DFT results

vdW-DF3-opt2 predicts that Zr2TaTe6 (C2/m, #12) has a net moment per formula unit of 0.00 μB. r2SCAN+rVV10 gives Tl3AsSe3 (R3m, #160) a net moment per formula unit of 0.00 μB. r2SCAN gives CsNbN2 (Pbca, #61) a net moment per formula unit of 0.00 μB. PBEsol gives Co3ZnC (Pm-3m) (remark: other calculations of this phase find no net moment) a net moment per formula unit of 0.99 μB. r2SCAN predicts that VMoPt4 (Pmmm) has a net moment per formula unit of 0.00 μB. PBEsol predicts that Cd2SnCuO4 (Pmm2, #25) (remark: another spin order may be lower) has a net moment per formula unit of 0.96 μB. r2SCAN+rVV10 predicts that FeInO (P4/mmm) has a net moment per formula unit of 0.00 μB. r2SCAN+rVV10 predicts that Bi4SnTe7 (P-3m1, #164) has a net moment per formula unit of 0.00 μB. r2SCAN predicts that Mn4Pd7Au (P-1, #2) has a net moment per formula unit of 0.00 μB. r2SCAN gives SrZrSi (P2/m, #10) (remark: the magnetic order is undecided) a net moment per formula unit of 0.07 μB. r2SCAN+rVV10 gives (CH3NH3)2NaRuBr6 (C2/m, #12) a net moment per formula unit of 1.00 μB. r2SCAN+rVV10 gives Cs3CdTe3 (P-1, #2) a net moment per formula unit of 0.00 μB. r2SCAN predicts that TaV2W2Si10 (P6222, #180) has a net moment per formula unit of 0.00 μB. PBE predicts that Co5B2Si2 (P63/mmc, #194) has a net moment per formula unit of 0.00 μB. AM05 predicts that Ta2Cr3Co (R-3m, #166) (remark: doubtful) has a net moment per formula unit of 0.81 μB. r2SCAN+rVV10 gives BaPd2Sn (P63/mmc, #194) a net moment per formula unit of 0.00 μB. r2SCAN gives Pr2Ni2In (P4/mbm, #127) (remark: 4f moments left out) a net moment per formula unit of 0.00 μB. r2SCAN predicts that La3Ni2O6 (I4/mmm) (remark: the magnetic order is undecided) has a net moment per formula unit of 1.07 μB. r2SCAN predicts that AgTa7S14 (P63/m) has a net moment per formula unit of 0.00 μB. r2SCAN predicts that Mn2Ir6B (Fm-3m, #225) has a net moment per formula unit of 0.00 μB. r2SCAN gives BaAu3Si2 (Pnma, #62) a net moment per formula unit of 0.00 μB. r2SCAN gives TlAg2PbF8 (P2/m, #10) a net moment per formula unit of 1.00 μB. r2SCAN predicts that Mg2Sc2O5 (P63/mmc, #194) has a net moment per formula unit of 0.00 μB. HSE06 predicts that Co2NiSiO4 (Fmm2, #42) (remark: another spin order may be lower) has a net moment per formula unit of 6.0 μB. vdW-DF-C09 gives InFeIr2 (Pm-3m, #221) (remark: another spin order may be lower) a net moment per formula unit of 4.16 μB. r2SCAN gives YFeO3 (R-3c, #167) (remark: other calculations of this phase find no net moment) a net moment per formula unit of 4.98 μB. vdW-DF2 gives Rb2MnI6 (Fm-3m) (remark: other calculations of this phase find no net moment) a net moment per formula unit of 3.14 μB. r2SCAN+rVV10 gives GdThAs2 (R-3m, #166) a net moment per formula unit of 0.00 μB. r2SCAN+U predicts that Ca3Mn2Si4O14 (C2/c, #15) (remark: the magnetic order is undecided) has a net moment per formula unit of 8.00 μB. LDA predicts that UPt2Si2 (I4/mmm) has a net moment per formula unit of 0.00 μB.